According to isotropic Eliashberg theory in r²SCAN, Mo2GaC MAX phase (space group P63/mmc) has a superconducting T$_c$ within the isotropic approximation to Eliashberg theory of 9.8 K. When Mo2GaC (P63/mmc) is measured, the superconducting temperature is 3.9 K (MAX phase).
At the isotropic Eliashberg theory in r²SCAN level, LaRhPdGe2 (space group P4/nmm) shows a superconducting T$_c$ within the isotropic approximation to Eliashberg theory of 3.8 K.
At the isotropic Eliashberg theory in r²SCAN level, tetragonal Li$_4$BaPd$_2$ (space group P4$_2$/mnm) shows a superconducting T$_c$ within the isotropic approximation to Eliashberg theory of 0.0 K.